Computed values

- Sr3BO5 (I4/mcm): r2SCAN meta-GGA magnetic moment 0.1 μB per atom